Simulation summary

formula, space group, functional, cohesive energy by diffusion Monte Carlo [eV per atom]
silicon monotelluride, Cmc2_1, diffusion Monte Carlo on cohesion (with LDA's fixed nodes), 3.64